Computed values

## KLiNb2O6 [R3]
DFT (PBEsol) results
volume of the conventional unit cell (hexagonal axes): 372.0 Å³
number of formula units Z: 3